DFT results

formula, symmetry, functional, result
monoclinic Sr2Pd2CuGe3, Pm, PET-OMat-S (machine-learned potential), cell volume V 171.7 Å³; number of formula units Z 1
pyrite-type PtP2, Pa-3, r²SCAN+rVV10, cell volume V 186.4 Å³; number of formula units Z 4
hexagonal Ba3YPd2O9, P63/mmc, r²SCAN, cell volume V 440.7 Å³; number of atoms in the cell 30; volume per atom 14.69 Å³
rhombohedral Ca3Sc4O9, R3, r²SCAN, "cell volume V (hexagonal axes, 48 atoms) 620.2 Å³"
K4ZnP2, C2221, PET-OMat-S (machine-learned potential), cell volume V 905.4 Å³; number of atoms in the cell 28
rhombohedral ZnFe3O6, R3, r²SCAN+U, cell volume V (hexagonal axes) 605.4 Å³; number of formula units Z 6
tetragonal Zr4Zn3In, P4/mmm, r²SCAN, cell volume V 154.2 Å³; number of formula units Z 1
D022 Pd3In, -, r²SCAN+SOC, cell volume V (8 atoms) 127.9 Å³
A15 Nb3Ge, Pm-3n, r²SCAN, cell volume V (Z = 2) 136.3 Å³
cubic K2TaSbO6, Fm-3m, AM05, cell volume V 513.1 Å³; number of formula units Z 4; volume per atom 12.83 Å³
InGaPSb, Pm, r²SCAN, cell volume V 217.1 Å³; number of atoms in the cell 8; volume per atom 27.13 Å³
tetragonal WAl3, I4/mmm, DFT-LDA, cell volume V (Z = 2) 116.7 Å³
triclinic Bi6MgO4(AsO4)4, P-1, r²SCAN, cell volume V 444.2 Å³; number of formula units Z 1; volume per atom 14.33 Å³
Ba2Ca(BO3)2, C2/m, r²SCAN, cell volume V (Z = 2) 304.5 Å³
rhombohedral BiSbTe3, R3m, PBE+D3(BJ), cell volume V (hexagonal axes) 484.9 Å³; number of formula units Z 3
tetragonal HgBrI, P-4m2, PBE+D3(BJ), cell volume V (6 atoms) 219.0 Å³